Computed values

compound  space group  method  square of the largest thickness-shear coupling factor k [%]  highest transverse thin-film piezoelectric coefficient e31,f [C/m²]  (e31,f²/ε)_max [GPa]
Sr2P7I  P213  r2SCAN+rVV10 and r2SCAN  2.8  0.25  0.6
BaRuTeO6  P312  r2SCAN and HSE06  0.7  0.28  0.73
In4As3P  P-43m  r2SCAN+rVV10 and r2SCAN  0.1  0.06  0
RbCu2TaSe4  Ama2  r2SCAN+rVV10 and r2SCAN  3.3  0.23  0.69
ZnGeAsP  Cc  r2SCAN  0.2  0.15  0.2
CdBeS2  I-42d  r2SCAN  0.8  0.18  0.4
Zn2In2O5  R3m  r2SCAN  0.4  0.21  0.5